According to r2SCAN, ZnSiAsP [Cc, monoclinic] has an elastic tensor component C11 of 164 GPa, an elastic tensor component C12 of 29.2 GPa, an elastic tensor component C13 of 62.1 GPa, an elastic tensor component C22 of 164 GPa, an elastic tensor component C23 of 62.2 GPa and an elastic tensor component C33 of 133 GPa.
According to r2SCAN, La2CoNiSi4 [Amm2] has an elastic tensor component C11 of 206 GPa, an elastic tensor component C12 of 64.1 GPa, an elastic tensor component C13 of 82.6 GPa, an elastic tensor component C22 of 173 GPa, an elastic tensor component C23 of 72.7 GPa and an elastic tensor component C33 of 182 GPa.